First-principles data

r2SCAN with HSE06 band edges gives an Al(Sn) center in BiSnSbO6 (P312, no. 149) (remark: further charges may be stable) a number of singly occupied orbitals in the 0 charge state of 1 and a number of singly occupied orbitals in the -1 charge state of 0.00.
r2SCAN+rVV10 with HSE06 band edges predicts that a Co(Mg) center in ordered Mg0.25Cd0.75Te (I-42m, no. 121) has a number of singly occupied orbitals in the 0 charge state of 3 and a number of singly occupied orbitals in the -1 charge state of 2.
r2SCAN with HSE06 band edges gives a N(Ga) center in wurtzite gallium(III) nitride (P63mc, no. 186) a number of singly occupied orbitals in the +2 charge state of 0.00, a number of singly occupied orbitals in the +1 charge state of 1 and a number of singly occupied orbitals in the 0 charge state of 0.00.
r2SCAN with HSE06 band edges gives a v(Zn) center in BaSrZn2O2Se2 (P3m1, no. 156) (Wyckoff position 1c at (2/3, 1/3, 0.77)) a number of singly occupied orbitals in the +3 charge state of 1, a number of singly occupied orbitals in the +2 charge state of 0.00, a number of singly occupied orbitals in the 0 charge state of 0.00 and a number of singly occupied orbitals in the -2 charge state of 0.00.
r2SCAN with HSE06 band edges gives a v(O) center in majindeite (Mg2Mo3O8) (position 2a, x/a = 0, y/b = 0, z/c = 0.08) (remark: further charges may be stable) a number of singly occupied orbitals in the +1 charge state of 1 and a number of singly occupied orbitals in the 0 charge state of 0.00.
r2SCAN+rVV10 with HSE06 band edges gives a Mg(Y) center in YScSe3 (C2/m, no. 12) (remark: further charges may be stable) a number of singly occupied orbitals in the 0 charge state of 1 and a number of singly occupied orbitals in the -1 charge state of 0.00.
r2SCAN with HSE06 band edges gives K on Ba's site in BaSi2O5 (Pnma) (remark: further charges may be stable) a number of singly occupied orbitals in the 0 charge state of 1 and a number of singly occupied orbitals in the -1 charge state of 0.00.
r2SCAN with HSE06 band edges predicts that a N(Se) center in CuAl3P2Se2 (P-4m2, no. 115) (remark: further charges may be stable) has a number of singly occupied orbitals in the 0 charge state of 1 and a number of singly occupied orbitals in the -1 charge state of 0.00.
r2SCAN with HSE06 band edges predicts that an O(i) center in Al2Si2O7 (C2/c, no. 15) has a number of singly occupied orbitals in the +1 charge state of 1, a number of singly occupied orbitals in the 0 charge state of 0.00, a number of singly occupied orbitals in the -1 charge state of 1 and a number of singly occupied orbitals in the -2 charge state of 0.00.
r2SCAN with HSE06 band edges predicts that interstitial O in SrAl2GeO6 (C2/c) has a number of singly occupied orbitals in the +2 charge state of 0.00, a number of singly occupied orbitals in the +1 charge state of 1, a number of singly occupied orbitals in the 0 charge state of 0.00 and a number of singly occupied orbitals in the -2 charge state of 0.00.
r2SCAN with HSE06 band edges gives a v(Ag) center in BaAg2O2 (I41/amd, no. 141) a number of singly occupied orbitals in the +1 charge state of 0.00, a number of singly occupied orbitals in the 0 charge state of 1 and a number of singly occupied orbitals in the -1 charge state of 0.00.
r2SCAN with HSE06 band edges gives an Al(Zn) center in brannerite-type zinc metavanadate (remark: further charges may be stable) a number of singly occupied orbitals in the +1 charge state of 0.00 and a number of singly occupied orbitals in the 0 charge state of 1.
r2SCAN with HSE06 band edges predicts that a Mo(Te) center in Zn2MoO4(TeO3) (P21, no. 4) has a number of singly occupied orbitals in the +2 charge state of 0.00, a number of singly occupied orbitals in the +1 charge state of 1 and a number of singly occupied orbitals in the 0 charge state of 2.
r2SCAN with HSE06 band edges gives an As(i) center in orthorhombic diarsenic pentoxide a number of singly occupied orbitals in the +3 charge state of 0.00, a number of singly occupied orbitals in the +2 charge state of 1 and a number of singly occupied orbitals in the +1 charge state of 0.00.
r2SCAN with HSE06 band edges predicts that a Mg(Lu) center in LuY3O6 (C2, no. 5) (4c position, (x, y, z) = (0.25, 0.28, 0.22)) has a number of singly occupied orbitals in the +1 charge state of 0.00, a number of singly occupied orbitals in the 0 charge state of 1 and a number of singly occupied orbitals in the -1 charge state of 0.00.
r2SCAN with HSE06 band edges predicts that a Ta(i) center in β-tantalum oxynitride (P21/c, no. 14) (remark: further charges may be stable) has a number of singly occupied orbitals in the +5 charge state of 0.00, a number of singly occupied orbitals in the +4 charge state of 1, a number of singly occupied orbitals in the +3 charge state of 0.00, a number of singly occupied orbitals in the +2 charge state of 1 and a number of singly occupied orbitals in the +1 charge state of 0.00.
r2SCAN with HSE06 band edges gives a H(i) center in CuNbO3 (C2/m, no. 12) a number of singly occupied orbitals in the +1 charge state of 0.00 and a number of singly occupied orbitals in the 0 charge state of 1.
r2SCAN with HSE06 band edges gives V vacancy in BiVO4 (Pbcn) (remark: further charges may be stable) a number of singly occupied orbitals in the +3 charge state of 2, a number of singly occupied orbitals in the +2 charge state of 1, a number of singly occupied orbitals in the +1 charge state of 0.00, a number of singly occupied orbitals in the -1 charge state of 2 and a number of singly occupied orbitals in the -5 charge state of 0.00.
r2SCAN with HSE06 band edges predicts that a H(i) center in TaVO5 (P21/c, no. 14) (remark: further charges may be stable) has a number of singly occupied orbitals in the +1 charge state of 0.00 and a number of singly occupied orbitals in the 0 charge state of 1.
r2SCAN with HSE06 band edges gives a Co(Ti) center in Sr5Ti2N6 (C2/c, no. 15) (remark: further charges may be stable) a number of singly occupied orbitals in the +2 charge state of 1, a number of singly occupied orbitals in the -1 charge state of 4 and a number of singly occupied orbitals in the -2 charge state of 3.
r2SCAN with HSE06 band edges predicts that S on N's site in Zr3O3N2 (Cm) (site 2a at 0.09 0 0.18) (remark: further charges may be stable) has a number of singly occupied orbitals in the +1 charge state of 0.00 and a number of singly occupied orbitals in the 0 charge state of 1.
r2SCAN with HSE06 band edges gives a F(O) center in rubidium periodate (I41/a, no. 88) a number of singly occupied orbitals in the +1 charge state of 0.00, a number of singly occupied orbitals in the 0 charge state of 1 and a number of singly occupied orbitals in the -1 charge state of 0.00.
r2SCAN+rVV10 with HSE06 band edges predicts that a Co(Cu) center in Cu2GaAlTe4 (I-4, no. 82) (2c position, (x, y, z) = (0, 0.5, 0.25)) has a number of singly occupied orbitals in the +1 charge state of 3 and a number of singly occupied orbitals in the 0 charge state of 2.
r2SCAN+rVV10 with HSE06 band edges gives a N(S) center in ordered CdSe0.25S0.75 (Pmn21, no. 31) (position 2a, x/a = 0, y/b = 0.83, z/c = 0.11) a number of singly occupied orbitals in the +2 charge state of 1, a number of singly occupied orbitals in the +1 charge state of 0.00, a number of singly occupied orbitals in the 0 charge state of 1 and a number of singly occupied orbitals in the -1 charge state of 0.00.